Calculations on YPt2B2C in I4/mmm with DFT (r2SCAN) yield a volume of the conventional unit cell (Z = 2) of 154.2 Å³. With DFT (r2SCAN), we obtain for tetragonal NiRhP in P4/nmm, no. 129 a unit cell volume of 71.10 Å³ and a number of formula units Z of 2. Calculations on NiIn4 in Cmce with r2SCAN+rVV10 yield a unit cell volume (Z = 4) of 444.4 Å³. With DFT-PBEsol, we obtain for tetragonal LiCoC₄O₄ in I4̄m2, no. 119 a unit cell volume (20 atoms) of 266.5 Å³. With r2SCAN+U, we obtain for monoclinic MnRh₂O₄ in P2/m, no. 10 a cell volume V of 79.38 Å³ and a number of atoms in the cell of 7. With PET-MAD-S 1.6 (machine-learned potential), we obtain for orthorhombic ZrZnInAl in Pmmm, no. 47 a unit cell volume of 73.42 Å³, a number of formula units Z of 1 and a volume per atom of 18.35 Å³. Calculations on triclinic ZnCdAl₂Br₈ in P1, no. 1 with HSE06+D3(BJ) yield a conventional cell volume of 354.6 Å³ and a number of atoms in the cell of 12. Calculations on tetragonal Cd₄Bi₂O in I4/mmm, no. 139 with hybrid DFT (HSE06) yield a unit cell volume (14 atoms) of 335.2 Å³ and a volume per atom of 23.94 Å³. With vdW-DF-cx, we obtain for VRu2Zn in P4/mmm a cell volume V of 52.81 Å³ and a number of formula units Z of 1. Calculations on trigonal Rb₂NaRhH₆ in P3̄m1, no. 164 with hybrid DFT (HSE06) yield a volume of the unit cell of 181.2 Å³ and a number of atoms in the cell of 10. With DFT-PBEsol, we obtain for triclinic K₂Ag₂Cd₂Se₃S in P1, no. 1 a unit cell volume (10 atoms) of 273.6 Å³ and a volume per atom of 27.36 Å³. With AM05, we obtain for monoclinic Al₂GaP₂As in Cm, no. 8 a cell volume V (Z = 4) of 516.0 Å³. Calculations on rhombohedral IrPtTe₆ in R3̄, no. 148 with DFT-PBEsol yield a volume of the conventional unit cell (hexagonal axes) of 592.8 Å³ and a number of atoms in the cell of 24. Calculations on tetragonal SbO₂ in P4₂/mnm, no. 136 with SevenNet-l3i5 (machine-learned potential) yield a cell volume V of 83.52 Å³ and a number of atoms in the cell of 6. With rigid-ion Morse (force field), we obtain for rhombohedral Mg₂SnGeO₆ in R3, no. 146 a unit-cell volume (hexagonal axes, 30 atoms) of 319.8 Å³ and a volume per atom of 10.66 Å³. With r2SCAN+rVV10, we obtain for tetragonal Al₄SnSb₂Te in I4̄2m, no. 121 a unit-cell volume of 473.4 Å³, a number of atoms in the cell of 16 and a volume per atom of 29.59 Å³. With SevenNet-l3i5 (machine-learned potential), we obtain for epsilon-TiH₂ in I4/mmm, no. 139 a cell volume (6 atoms) of 43.06 Å³. With r2SCAN+rVV10, we obtain for orthorhombic NiVO₃ in Pnma, no. 62 a volume of the conventional unit cell (20 atoms) of 196.6 Å³. With DFT (r2SCAN), we obtain for trigonal Ta₂NbCN₂ in P3m1, no. 156 a conventional cell volume of 66.06 Å³ and a number of formula units Z of 1. With DFT (r2SCAN), we obtain for orthorhombic Mg₂GaSbN₄ in Pmn2₁, no. 31 a volume of the conventional unit cell (16 atoms) of 205.3 Å³. Calculations on orthorhombic ZnMo₂O₄ in Pbcm, no. 57 with r2SCAN+U yield a unit cell volume of 345.2 Å³ and a number of formula units Z of 4. With DFT (LDA), we obtain for W8Hg in I4/mmm a cell volume of 285.4 Å³, a number of formula units Z of 2 and a volume per atom of 15.86 Å³. With PET-OMat-S (machine-learned potential), we obtain for monoclinic ordered Sc₀.₅Ga₀.₅N in P2/m, no. 10 a unit cell volume (12 atoms) of 128.8 Å³ and a volume per atom of 10.73 Å³. With SevenNet-0+D3(BJ) (machine-learned potential), we obtain for triclinic C₂₆H₁₀N₄Se₄ in P1̄, no. 2 a cell volume of 547.9 Å³ and a number of atoms in the cell of 44.